Compound  Symmetry  Functional  Result
Hf2B2N  No. 187  DFT-r2SCAN  cell volume V (Z = 1) 53.80 Å³
ordered Cd0.25Hg0.25Zn0.5Se0.5S0.5  No. 6  MACE-MPA-0+D3(BJ) (machine-learned potential)  cell volume V 192.6 Å³; number of atoms in the cell 8
In2Bi2Sr3BaS10  No. 8  DFT-PBEsol  cell volume V 896.2 Å³; number of formula units Z 2; volume per atom 24.89 Å³
Sc4As3Se  No. 221  PET-OMAD-S (machine-learned potential)  cell volume V 158.0 Å³; number of formula units Z 1
Li2TlBiBr6  R-3  r2SCAN+rVV10  cell volume V (hexagonal axes, Z = 3) 975.9 Å³
SrCaLu2O5  P21/m  DFT-r2SCAN  cell volume V 510.1 Å³; number of atoms in the cell 36
IrRuFe14  No. 65  DFT-r2SCAN  cell volume V 389.4 Å³; number of formula units Z 2; volume per atom 12.17 Å³
ZnPO3  No. 146  PBE+D3(BJ)  cell volume V (hexagonal axes, Z = 6) 434.6 Å³